compound & space group & functional & remark & result \\
\hline
HgLaPdRh₃ & R3m & MACE-MPA-0 (machine-learned potential) & - & cell volume (hexagonal axes) 337.1 Å³; number of atoms in the cell 18 \\
CaO₆Sc₂Sn & R3 & r2SCAN+D3(BJ) & - & unit cell volume (hexagonal axes, Z = 3) 369.5 Å³; volume per atom 12.32 Å³ \\
AuB & I4/mmm & BEEF-vdW & - & unit-cell volume 118.8 Å³; number of formula units Z 4 \\
AgNiTi₄ & Cmmm & EAM (force field) & doubtful: it relaxed to a cell whose proportions differ from the given one's by over 8% & volume of the unit cell (Z = 2) 201.5 Å³ \\